Calculated properties

At the r2SCAN with HSE06 band edges level, a N-on-O substitution (N_O) in Pr4Na5Si4O16F [I-4, #82] (Wyckoff site 8g, x = 0.05, y = 0.18, z = 0.22) shows a zero phonon line (electron capture at charge 0) of 3.65 eV. At the DFT (r2SCAN) level, NiCu3 [Pmm2, #25] shows a volume of 11.1 Å³/atom.